When the (10-10) surface of PdTl (space group P63/mmc) is calculated with DFT-r2SCAN, the work function φ is 3.84 eV.

We ran DFT-r2SCAN on La2RhIr3 (space group R-3m) and found that its optical reflectivity R at 450 nm is 54 %, its optical reflectivity R at 550 nm is 61 %, its optical reflectivity R at 633 nm is 68 % and its optical reflectivity R at 650 nm is 69 %.

We ran SOGGA on a neutral gallium vacancy (VGa) (site 1 of 3) in Ba2 Ga4 Sn1 Zn3 (space group P-4m2) (30 atoms/cell) and found that its density of electronic states g(E) within roughly 0.4 eV on either side of the Fermi level is 0.378 states/eV per atom.

We ran PBEsol+SOC on Heusler FeCo₂Ge and found that its maximum site-projected spin moment is 2.749 μB and its magnitude of the largest atomic orbital magnetic moment is 0.071 μB.

When Co1 Fe1 Ta1 Zn1 (space group F-43m) is calculated with DFT-r2SCAN, the highest spin moment in any atom-centred sphere is 1.99 μB.

When Au1 Y8 (space group P-62m) is calculated with SevenNet-l3i5 (machine-learned potential), the elastic stiffness c44 is 12.81 GPa, the Voigt-Reuss-Hill Poisson ratio ν_VRH is 0.368, the isotropic aggregate VP is 3.353 km s⁻¹, the polycrystalline transverse sound velocity is 1.530 km s⁻¹ and the elastic Debye temperature θD is 163.6 K.

We ran DFT-r2SCAN on a chemically disordered alloy of Cu₂CdSi₀.₃₇₅Ge₀.₆₂₅S₄ (space group Pmn2₁) and found that its atomic volume is 19.5 Å3/atom.

When a beryllium interstitial (Beᵢ) in BeSeO₃·H₂O (space group P2₁2₁2₁) is calculated with DD-RSH-CAM, the (+/2+) level relative to the valence band maximum is 3.91 eV, the (+/2+) level's depth below the conduction band minimum is 4.99 eV, the (0/+) level relative to the valence band maximum is 4.29 eV, the (0/+) level's depth below the conduction band minimum is 4.60 eV, the (−/0) level relative to the valence band maximum is 5.93 eV and the (−/0) level's depth below the conduction band minimum is 2.96 eV.